Calculated properties

## Sr2Ca2P2O (I4/mmm)
r2SCAN meta-GGA results
occupation n_3p per P atom: 5.0
centroid of the occupied P 3p PDOS (E_VBM = 0): -1.05 eV
occupation n_2p per O atom: 5.4
centroid of the occupied O 2p PDOS (E_VBM = 0): -3.40 eV

## La3RuTe2 (I4/mmm)
r2SCAN+rVV10 results
occupation n_5s per Te atom: 1.6
band center ε_5s − EF of occupied Te states: -11.70 eV
occupation n_5p per Te atom: 4.5
band center ε_5p − EF of occupied Te states: -3.41 eV

## C12H12F4O8Zn (P-1)
r2SCAN+rVV10 results
occupation n_2p per O atom: 4.7
centroid of the occupied O 2p PDOS (E_VBM = 0): -3.67 eV
occupation n_2p per F atom: 5.2
centroid of the occupied F 2p PDOS (E_VBM = 0): -5.90 eV

## K3ScU2Se6 (C2/m)
r2SCAN+rVV10 results
occupation n_3p per K atom: 6.0
centroid of the occupied K 3p PDOS (E_VBM = 0): -15.05 eV
occupation n_3d per Sc atom: 1.6
occupation n_6d per U atom: 2.0
occupation n_5f per U atom: 3.1
centroid of the occupied U 5f PDOS (E_VBM = 0): -0.42 eV

## Y2Co2Ag (Cmmm)
r2SCAN meta-GGA results
occupation n_4d per Y atom: 2.2
band center ε_4d − EF of occupied Y states: -2.08 eV
occupation n_3d per Co atom: 7.9
band center ε_3d − EF of occupied Co states: -2.27 eV
occupation n_4d per Ag atom: 9.8
band center ε_4d − EF of occupied Ag states: -5.07 eV

## NiAuIn2 (Imm2)
r2SCAN meta-GGA results
occupation n_3d per Ni atom: 9.0
band center ε_3d − EF of occupied Ni states: -1.75 eV
occupation n_5d per Au atom: 9.6
band center ε_5d − EF of occupied Au states: -4.81 eV
occupation n_5s per In atom: 1.2
band center ε_5s − EF of occupied In states: -5.98 eV

## Mg2Ir2Zn (Immm)
r2SCAN meta-GGA results
occupation n_5d per Ir atom: 8.5
band center ε_5d − EF of occupied Ir states: -2.58 eV
occupation n_3d per Zn atom: 9.9
band center ε_3d − EF of occupied Zn states: -7.11 eV

## Fe3PdP8 (P2/m)
r2SCAN meta-GGA results
occupation n_3d per Fe atom: 7.0
band center ε_3d − EF of occupied Fe states: -2.22 eV
occupation n_4d per Pd atom: 8.9
band center ε_4d − EF of occupied Pd states: -4.85 eV
occupation n_3p per P atom: 3.4
band center ε_3p − EF of occupied P states: -4.41 eV

## MgIn4Sn (C2/c)
r2SCAN meta-GGA results
occupation n_5p per Sn atom: 2.8
band center ε_5p − EF of occupied Sn states: -2.98 eV

## YNb2Ga2 (I4/mmm)
r2SCAN meta-GGA results
occupation n_4d per Y atom: 2.0
band center ε_4d − EF of occupied Y states: -1.67 eV
occupation n_4d per Nb atom: 4.3
band center ε_4d − EF of occupied Nb states: -1.50 eV
occupation n_4s per Ga atom: 1.0
band center ε_4s − EF of occupied Ga states: -6.63 eV

## CH6N5NaO3 (C2/c)
r2SCAN+rVV10 results
occupation n_2p per C atom: 1.7
centroid of the occupied C 2p PDOS (E_VBM = 0): -5.71 eV
occupation n_2p per O atom: 4.9
centroid of the occupied O 2p PDOS (E_VBM = 0): -3.94 eV
occupation n_2p per N atom: 3.1
centroid of the occupied N 2p PDOS (E_VBM = 0): -4.86 eV

## Li2YIn (Fm-3m)
r2SCAN meta-GGA results
occupation n_4d per Y atom: 2.2
band center ε_4d − EF of occupied Y states: -1.40 eV
occupation n_5s per In atom: 1.2
band center ε_5s − EF of occupied In states: -5.66 eV
occupation n_5p per In atom: 3.1
band center ε_5p − EF of occupied In states: -1.53 eV

## Na2Ag3Cl8 (C2/m)
r2SCAN+rVV10 results
occupation n_4d per Ag atom: 9.5
band center ε_4d − EF of occupied Ag states: -3.51 eV
occupation n_3p per Cl atom: 5.5
band center ε_3p − EF of occupied Cl states: -2.59 eV

## RbMoO3(IO3) (Pna21)
r2SCAN meta-GGA results
occupation n_4p per Rb atom: 6.0
centroid of the occupied Rb 4p PDOS (E_VBM = 0): -8.38 eV
occupation n_4d per Mo atom: 3.4
centroid of the occupied Mo 4d PDOS (E_VBM = 0): -3.93 eV
occupation n_5p per I atom: 2.2
centroid of the occupied I 5p PDOS (E_VBM = 0): -4.97 eV

## La3Rh2PtIn3 (P-62m)
r2SCAN meta-GGA results
occupation n_5d per Pt atom: 8.9
band center ε_5d − EF of occupied Pt states: -3.33 eV
occupation n_5s per In atom: 1.1
band center ε_5s − EF of occupied In states: -5.66 eV
occupation n_5p per In atom: 2.0
band center ε_5p − EF of occupied In states: -2.44 eV

## Ti2ZnN (Cmcm)
r2SCAN meta-GGA results
occupation n_3d per Ti atom: 2.8
band center ε_3d − EF of occupied Ti states: -2.43 eV
occupation n_3d per Zn atom: 9.9
band center ε_3d − EF of occupied Zn states: -7.33 eV
occupation n_2p per N atom: 4.1
band center ε_2p − EF of occupied N states: -5.60 eV

## RbLiI2Br6 (P1)
r2SCAN+rVV10 results
occupation n_4p per Rb atom: 6.0
band center ε_4p − EF of occupied Rb states: -10.45 eV
occupation n_5p per I atom: 4.5
band center ε_5p − EF of occupied I states: -3.55 eV
occupation n_4p per Br atom: 5.4
band center ε_4p − EF of occupied Br states: -2.58 eV

## Mn6CoRu (Cmmm)
r2SCAN meta-GGA results
occupation n_3d per Mn atom: 5.6
band center ε_3d − EF of occupied Mn states: -3.31 eV
occupation n_3d per Co atom: 7.9
band center ε_3d − EF of occupied Co states: -2.24 eV
occupation n_4d per Ru atom: 7.6
band center ε_4d − EF of occupied Ru states: -2.50 eV

## NdCuAl (P-62m)
r2SCAN meta-GGA results
occupation n_5d per Nd atom: 2.4
band center ε_5d − EF of occupied Nd states: -2.10 eV
occupation n_3d per Cu atom: 9.7
band center ε_3d − EF of occupied Cu states: -3.40 eV
occupation n_3p per Al atom: 2.4
band center ε_3p − EF of occupied Al states: -2.31 eV

## Sc3CuIn3Si2 (P-62m)
r2SCAN meta-GGA results
occupation n_3d per Sc atom: 1.9
band center ε_3d − EF of occupied Sc states: -2.00 eV
occupation n_3d per Cu atom: 9.7
band center ε_3d − EF of occupied Cu states: -3.81 eV
occupation n_5s per In atom: 1.1
band center ε_5s − EF of occupied In states: -6.64 eV

## Hf3N2 (P-3m1)
r2SCAN meta-GGA results
occupation n_5d per Hf atom: 2.6
band center ε_5d − EF of occupied Hf states: -3.07 eV
occupation n_2p per N atom: 4.1
band center ε_2p − EF of occupied N states: -5.49 eV

## Sr2Pd3In (R-3m)
r2SCAN meta-GGA results
occupation n_4d per Pd atom: 9.5
band center ε_4d − EF of occupied Pd states: -2.92 eV
occupation n_5s per In atom: 1.3
band center ε_5s − EF of occupied In states: -6.12 eV
occupation n_5p per In atom: 2.7
band center ε_5p − EF of occupied In states: -2.38 eV

## La2Pd3CuSb4 (P-4m2)
r2SCAN meta-GGA results
occupation n_5d per La atom: 2.1
band center ε_5d − EF of occupied La states: -2.54 eV
occupation n_4f per La atom: 0.2
band center ε_4f − EF of occupied La states: -1.67 eV
occupation n_4d per Pd atom: 9.3
band center ε_4d − EF of occupied Pd states: -3.63 eV

## HfCuAl2 (Cmcm)
r2SCAN meta-GGA results
occupation n_5d per Hf atom: 3.2
band center ε_5d − EF of occupied Hf states: -2.28 eV
occupation n_3d per Cu atom: 9.7
band center ε_3d − EF of occupied Cu states: -4.16 eV
occupation n_3p per Al atom: 2.4
band center ε_3p − EF of occupied Al states: -3.53 eV

## Rh4Sn3P (Pm)
r2SCAN meta-GGA results
occupation n_3p per P atom: 3.3
band center ε_3p − EF of occupied P states: -4.47 eV

## MgZn2-type ScTc2
r2SCAN meta-GGA results
occupation n_3d per Sc atom: 1.8
band center ε_3d − EF of occupied Sc states: -1.85 eV
occupation n_4d per Tc atom: 6.1
band center ε_4d − EF of occupied Tc states: -2.65 eV

## PuPt4Ag (F-43m)
r2SCAN meta-GGA results
occupation n_6d per Pu atom: 2.7
band center ε_6d − EF of occupied Pu states: -3.33 eV
occupation n_5f per Pu atom: 5.2
band center ε_5f − EF of occupied Pu states: -1.01 eV
occupation n_5d per Pt atom: 8.9
band center ε_5d − EF of occupied Pt states: -3.27 eV

## La4Au2O9 (Pbcn)
r2SCAN meta-GGA results
occupation n_5d per La atom: 1.1
centroid of the occupied La 5d PDOS (E_VBM = 0): -2.46 eV
occupation n_4f per La atom: 0.2
centroid of the occupied La 4f PDOS (E_VBM = 0): -1.47 eV
occupation n_5d per Au atom: 8.8
centroid of the occupied Au 5d PDOS (E_VBM = 0): -3.97 eV

## CsPaCl14 (P1)
r2SCAN+rVV10 results
occupation n_5p per Cs atom: 6.0
centroid of the occupied Cs 5p PDOS (E_VBM = 0): -6.52 eV
occupation n_6d per Pa atom: 2.5
occupation n_5f per Pa atom: 1.6
centroid of the occupied Pa 5f PDOS (E_VBM = 0): -1.77 eV
occupation n_3p per Cl atom: 5.1

## RuAsTe (P21/c)
r2SCAN meta-GGA results
occupation n_5s per Te atom: 1.7
centroid of the occupied Te 5s PDOS (E_VBM = 0): -12.22 eV
occupation n_5p per Te atom: 3.9
centroid of the occupied Te 5p PDOS (E_VBM = 0): -4.17 eV

## Y3Mn2Ga9 (Immm)
r2SCAN meta-GGA results
occupation n_4d per Y atom: 2.2
band center ε_4d − EF of occupied Y states: -2.67 eV
occupation n_3d per Mn atom: 5.7
band center ε_3d − EF of occupied Mn states: -2.83 eV
occupation n_4s per Ga atom: 1.0
band center ε_4s − EF of occupied Ga states: -7.23 eV

## C22H22MnN8O6S2 (P-1)
r2SCAN+rVV10 results
occupation n_2p per N atom: 3.4
centroid of the occupied N 2p PDOS (E_VBM = 0): -6.34 eV
occupation n_1s per H atom: 0.6
centroid of the occupied H 1s PDOS (E_VBM = 0): -8.07 eV
occupation n_3p per S atom: 1.3
centroid of the occupied S 3p PDOS (E_VBM = 0): -8.44 eV